DFT results

hexagonal As2Hf6Mn (space group P-62m)
functional: r2SCAN
net spin moment: 0.0 μ_B/atom

monoclinic Ag3S6Sr2U (space group C2/m)
functional: r²SCAN shifted to the HSE06 gap
calculated absorption onset relative to the band gap: 0.11 eV
direct optical absorption onset E_onset at 10 μm⁻¹: 2.41 eV
direct absorption coefficient at 589 nm: 3.1 per μm
photovoltaic efficiency limit of a 0.5 μm film from direct optical transitions: 20.8 %

tetragonal Cl2Eu2FH (space group P-4m2), m/n superlattice, m = 1, n = 1
functional: PBEsol
maximum spin magnetic moment on a single atom: 6.656 Bohr magnetons

(010)-oriented monoclinic Li5O5Sb surface (space group C2/m)
functional: r2SCAN
surface ionization potential (IP): 5.7 eV

(10-11)-oriented trigonal MnNiO8Se2 surface (space group P-3m1), top layer a half-occupied layer of Ni, then 2 O
functional: r²SCAN+U
energy of occupied surface states above the valence band maximum: 0.87 eV
tensile surface stress τ averaged over in-plane directions: -0.2 N/m

rhombohedral B2GaO6Sc (space group R-3), hole transport
functional: r²SCAN + SOC
600 K Seebeck coefficient when doped to 1e+18 carriers per cubic centimeter: 832 uV/K
600 K Seebeck coefficient when doped to 1e+19 carriers per cubic centimeter: 634 uV/K
600 K Seebeck coefficient when doped to 1e+20 carriers per cubic centimeter: 436 uV/K
600 K Seebeck coefficient when doped to 1e+21 carriers per cubic centimeter: 243 uV/K

orthorhombic CaCd3O4 (space group Imm2)
functional: r2SCAN
lattice thermal conductivity along the a axis at 300 K from the Boltzmann transport equation with r2SCAN: 9.79 W/m·K
phonon thermal conductivity along b at 300 K from r²SCAN Boltzmann transport calculations: 15.73 W/m·K
lattice thermal conductivity κL in the c direction at 300 K from the phonon BTE with the r2SCAN functional: 7.48 W/m·K
r2SCAN BTE mean free path Λ50 at 50% thermal conductivity accumulation at 300 K: 79.5 nm
isotopically pure average lattice thermal conductivity at 300 K (r2SCAN, BTE): 11.15 W/m·K
Γ_4ph/Γ_total of heat-carrying phonons at 300 K (r2SCAN, BTE): 12.1 %

trigonal Si2Ta (space group P3112), Bi at the Ta position (Bi_Ta), on 1 of 9 sublattice sites
functional: LAK
density of electronic states g(E) within roughly 0.4 eV on either side of the Fermi level: 0.289 states/eV per atom

hexagonal ordered ZrBr0.5Cl1.5 (space group P-6m2)
functional: r²SCAN+rVV10
shear modulus G: 24.3 GPa
Young's modulus (Y): 60.3 GPa
transverse contraction ratio: 0.24
theoretical density: 4.57 g/cm3
K: 31.6 GPa
A^U: 5.7

orthorhombic Cs2S2Se (space group Cmc21), uniaxially strained by -3% along [001], zero transverse strain
functional: r2SCAN
effective mass of electrons: 0.60 m_0

hexagonal NNi3
functional: PBEsol+DMFT at 600 K with a fixed double counting
magnetic-ion character at the poorer band edge in DMFT, set to 0 if gapless or if a wide band determines the gap: 0.00 %

LaSbSiO6 (space group P6322)
functional: r2SCAN
shear modulus G: 63 GPa
Young's modulus (Y): 168 GPa